Simulation summary

SnSiS3 in P21/c, No. 14, at T = 300 K by r2SCAN+rVV10 => κ_lat 1.3 W/m-K, isotopically pure κ_ph 1.3 W/m-K, lattice thermal conductivity at a grain size of 100 nm 0.97 W/m-K, thermal diffusivity of the lattice 0.88 mm²/s, volumetric heat capacity at constant volume 1.49 MJ/(m³ K), heat-capacity-weighted relative anharmonic linewidth (% of phonon frequency) 3.2
CsGeIBr2 in P4/mmm by r2SCAN+rVV10 => basal-plane hole effective mass 0.074 m0, hole effective mass along the c axis 0.037 m0
CsGeClF2 in P21/m, No. 11 by r2SCAN+rVV10 => principal EFG component V_zz at the F site 10.5 ×10²¹ V/m², F quadrupolar asymmetry parameter η_Q 0.05
AgZr3O in Pm-3m, No. 221 by r2SCAN => Re(ε) at 633 nm 1.6, imaginary part of the dielectric function at 633 nm 19
VAg3S4 in P-43m, No. 215 by r2SCAN and r2SCAN+rVV10 => largest electro-optic tensor element r_ij 0.44 pm/V, largest product of the cubed refractive index and the Pockels coefficient 5.61 pm/V, maximum electro-optic figure of merit n³r/ε (ε along the field) 0.94 pm/V, n 2.34
Na6Hf2O7 in P-1 by r2SCAN => energy above hull (E_hull) 12 meV per atom, cohesion energy 5.14 eV/atom, volumetric mass density 5.21 g cm⁻³, ΔE_f with SOC -2.536 eV/atom
Sn3Si6C(010) surface in Imm2, No. 44, 5.9 Å slab by HSE06 => N(E) within ~0.2 eV of E_F 0.193 states/eV per atom
VNb2Ta in P4/mmm, No. 123 by r2SCAN => N(E_F) including spin-orbit coupling 1.31 per eV per atom, cohesive energy E_c including the spin-orbit interaction 6.19 eV/atom